Simulation summary

With r2SCAN+rVV10, we obtain for Al1 O1 Sb1 Sr1 (No. 186) a cell volume V (Z = 2) of 186.2 Å³.
Calculations on Fe1 V3 (No. 223) with r²SCAN yield a cell volume V of 98.29 Å³ and a number of atoms in the cell of 8.